Calculated properties

C$_{4}$H$_{8}$N$_{10}$O$_{6}$ [P2$_{1}$/c] by r2SCAN+rVV10 => mean Bader atomic volume of carbon 5.6 Å^3, mean Bader atomic volume of hydrogen 2.1 Å^3, mean Bader atomic volume of oxygen 15.8 Å^3, mean Bader atomic volume of nitrogen 12.0 Å^3